First-principles data

cubic ordered Mg0.75Zn0.25S in P-43m, aluminum atom occupying a zinc lattice site (Al_Zn), in the growth that favours it most / r2SCAN with HSE06 band edges / formation energy for E_F in the middle of the band gap: -0.57 eV
monoclinic MgBe2S3 in Cc, magnesium monovacancy (V_Mg), in the growth that favours it most / r2SCAN with HSE06 band edges (remark: further charges may be stable) / formation energy for E_F in the middle of the band gap: 1.24 eV
tetragonal CdSiSb2 in I-42d, nickel atom occupying a cadmium lattice site (Ni_Cd), in the growth that favours it most / r2SCAN+rVV10 with HSE06 band edges / formation energy for E_F in the middle of the band gap: 1.65 eV
tetragonal MgAl2SiN4 in I-42m, lithium atom occupying a magnesium lattice site (Li_Mg), in the growth that favours it most / r2SCAN with HSE06 band edges (remark: further charges may be stable) / formation energy for E_F in the middle of the band gap: 1.09 eV
chalcopyrite AgAlS2, aluminum-on-sulfur antisite defect (Al_S), in the growth that favours it most / r2SCAN with HSE06 band edges (remark: further charges may be stable) / formation energy for E_F in the middle of the band gap: 5.10 eV
enargite-type Cu3PS4, vanadium atom occupying a copper lattice site, site 2a at 0 0.15 0, in the growth that favours it most / r2SCAN with HSE06 band edges / formation energy for E_F in the middle of the band gap: 2.49 eV
Al2Si2O7 in C2/c, Cl on O's site, site 8f at 0.21 0.42 0.11, in the growth that favours it most / r2SCAN with HSE06 band edges / formation energy for E_F in the middle of the band gap: 1.00 eV
monoclinic BiSbTe3 in P2/m, lead atom occupying a bismuth lattice site (Pb_Bi), in the growth that favours it most / r2SCAN+rVV10 with HSE06 band edges / formation energy for E_F in the middle of the band gap: -0.02 eV